## C6H8ClCuN2 in C2/c, monoclinic
r2SCAN+rVV10 results
bulk over shear modulus: 2.57
longitudinal sound speed: 3.78 km/s
transverse sound speed: 1.91 km/s
mean sound speed: 2.15 km/s
Debye temperature: 297 K
minimum lattice thermal conductivity: 0.92 W/(m K)

## BaRh4Bi12 in Im-3
r2SCAN+rVV10 results
permittivity at 633 nm (ε1): -0.23
permittivity at 633 nm (ε2): 33

## AlIn4AgTe8 in P-42m, tetragonal
r2SCAN+rVV10 results
rms displacement at 298 K (Te, c): 0.124 Å
rms displacement at 298 K (Te, perpendicular to c): 0.132 Å

## Ir2Zn5Ga in Immm
DFT-r2SCAN results
states at the Fermi level per eV per atom of its element (Ir 5d): 0.38
states at the Fermi level per eV per atom of its element (Zn 3d): 0.007
states at the Fermi level per eV per atom of its element (Ga 4s): 0.070
states at the Fermi level per eV per atom of its element (Ga 4p): 0.25

## SnInSb in F-43m, cubic
DFT-r2SCAN results
lowest optical phonon at the zone centre (negative if imaginary): 59.72 cm⁻¹

## C4H6FN3Zn in I-42d, tetragonal
DFT-r2SCAN results
powder d: 0.07 pm/V
largest d with pump and harmonic polarised alike: 0.09 pm/V
Miller ratio: 0.017 pm/V

## MnFeGe in Pnma
DFT-r2SCAN results
largest atomic moment: 3.37 μB
magnetisation: 1.58 T
size of the spin polarisation at Fermi level: 8 %
lead of parallel spins over the best other order: 99.6 meV per magnetic atom

## SnZnCuO4 in Imma, orthorhombic, at 300 kelvin
DFT-r2SCAN results
median free path (heat carriers): 130 nm
median speed (heat carriers): 3.0 km/s
median lifetime (heat carriers): 34 ps